DFT results

| formula | symmetry | case | theory | r2SCAN resistivity of a square wire of width 8 nm at room temperature, including any spin-orbit correction [μΩ-cm] |
|---|---|---|---|---|
| LaRu2Ga2B | P4/mmm | spin-orbit: if heavy | r2SCAN | 52.3 |